Simulation summary

formula	space group	method	remark	result	lab value
K2PoCl6	No. 14	r2SCAN+rVV10	-	energy above hull 0.0 meV/atom; cohesive energy 2.96 eV/atom; density 3.14 g/cm³; formation energy with spin-orbit coupling -1.548 eV/atom	-
K2SnP2	Ibam	r2SCAN+rVV10	-	energy above hull 37 meV/atom; cohesive energy 2.96 eV/atom; density 2.79 g/cm³; formation energy with spin-orbit coupling -0.474 eV/atom	-
Ba4Mg3Au2	No. 12	r2SCAN	-	energy above hull 53 meV/atom; cohesive energy 2.61 eV/atom; density 5.19 g/cm³; formation energy with spin-orbit coupling -0.375 eV/atom	-
KIBr4	No. 140	r2SCAN+rVV10	-	energy above hull 0.0 meV/atom; cohesive energy 2.10 eV/atom; density 3.76 g/cm³; formation energy with spin-orbit coupling -0.719 eV/atom	-
LaNbRh2Sb2	No. 31	r2SCAN	-	energy above hull 31 meV/atom; cohesive energy 5.28 eV/atom; density 8.31 g/cm³; formation energy with spin-orbit coupling -0.884 eV/atom	-
BiSc2RuO8	No. 65	r2SCAN	-	energy above hull 37 meV/atom; cohesive energy 5.45 eV/atom; density 6.01 g/cm³; formation energy with spin-orbit coupling -2.130 eV/atom	-
ordered K0.5Na0.5CoCl3	No. 15	r2SCAN+U+rVV10	-	energy above hull 82 meV/atom; density 2.38 g/cm³	-
LiTl2LuBr6	P21/c	r2SCAN+rVV10	-	energy above hull 0.0 meV/atom; cohesive energy 3.55 eV/atom; density 5.95 g/cm³; formation energy with spin-orbit coupling -1.532 eV/atom	-
Sr2FeMoO6	No. 14	r2SCAN+U	-	energy above hull 0.0 meV/atom; density 5.69 g/cm³	Sr2FeMoO6 (double perovskite, P4/mmm): density = 5714 kg/m³
C10H8N2O6V2Zn	No. 2	r2SCAN+rVV10	-	energy above hull 163 meV/atom; cohesive energy 5.35 eV/atom; density 2.29 g/cm³	-
C16H12Cl2OS	No. 4	r2SCAN+rVV10	-	energy above hull 204 meV/atom; cohesive energy 5.06 eV/atom; density 1.58 g/cm³	-
Rb3PaO4	No. 13	r2SCAN	-	energy above hull 0.0 meV/atom; cohesive energy 5.12 eV/atom; density 5.59 g/cm³; formation energy with spin-orbit coupling -2.637 eV/atom	-
Sr2PdO3	No. 71	r2SCAN	-	energy above hull 0.0 meV/atom; cohesive energy 4.98 eV/atom; density 6.05 g/cm³	density = 6.06 g/cm³ (X-ray density, X-ray powder diffraction)
Na2Fe2NpO6	No. 8	r2SCAN+U	-	energy above hull 103 meV/atom; density 5.73 g/cm³; formation energy with spin-orbit coupling -2.262 eV/atom	-
Li3Tb2DyS6	No. 12	r2SCAN	4f levels left out	energy above hull 0.0 meV/atom; density 4.68 g/cm³	-
Ca2GeSe4	No. 40	r2SCAN+rVV10	-	energy above hull 36 meV/atom; cohesive energy 4.18 eV/atom; density 4.27 g/cm³	-
SrVF7	No. 11	r2SCAN	-	energy above hull 60 meV/atom; cohesive energy 4.74 eV/atom; density 4.09 g/cm³	-
CsPmMgTe3	P21/m	r2SCAN+rVV10	4f levels left out	energy above hull 13 meV/atom; density 4.75 g/cm³; formation energy with spin-orbit coupling -1.444 eV/atom	-
SrGa2Se4	I422	r2SCAN+rVV10	-	energy above hull 20 meV/atom; cohesive energy 3.90 eV/atom; density 4.88 g/cm³	-
CaZrCl6	P-31c	r2SCAN+rVV10	-	energy above hull 5 meV/atom; cohesive energy 4.41 eV/atom; density 2.70 g/cm³	-
C20H10Cl6O2	P-1	r2SCAN+rVV10	-	energy above hull 305 meV/atom; cohesive energy 5.11 eV/atom; density 1.76 g/cm³	-
FeSb2Se4	No. 12	r2SCAN+rVV10	-	energy above hull 40 meV/atom; cohesive energy 3.32 eV/atom; density 5.75 g/cm³; formation energy with spin-orbit coupling -0.270 eV/atom	-
Ba2CuTeO6	No. 139	r2SCAN	-	energy above hull 7 meV/atom; cohesive energy 4.73 eV/atom; density 6.85 g/cm³; formation energy with spin-orbit coupling -1.991 eV/atom	-
Sr2CuPtO6	No. 87	r2SCAN+U	-	energy above hull 56 meV/atom; density 7.13 g/cm³; formation energy with spin-orbit coupling -1.716 eV/atom	-